{"formula": "MoCo2Rh", "sg": "Amm2", "xc": "r²SCAN", "N(EF) [per eV per atom]": 0.59}
{"formula": "YScRh2", "sg": "P4/mmm", "xc": "r²SCAN", "N(EF) [per eV per atom]": 0.34}
{"formula": "intermetallic LaYAu4", "sg": "C2/m, No. 12", "xc": "r²SCAN", "N(EF) [per eV per atom]": 0.45}
{"formula": "Cu3GaS4 (copper gallium sulfide)", "sg": "I-42m, No. 121", "xc": "r²SCAN", "N(EF) [per eV per atom]": 0.73}
{"formula": "intermetallic TiWRh6", "sg": "P4/mmm, No. 123", "xc": "r²SCAN", "N(EF) [per eV per atom]": 0.47}
{"formula": "La2MgIr4P3 (lanthanum magnesium iridium phosphide)", "sg": "P-4m2, No. 115", "xc": "r²SCAN", "N(EF) [per eV per atom]": 0.33}
{"formula": "AsTe", "sg": "P-1, No. 2", "xc": "r2SCAN+rVV10", "N(EF) [per eV per atom]": 0.012}
{"formula": "MoRhP", "sg": "P-62m", "xc": "r²SCAN", "N(EF) [per eV per atom]": 0.37}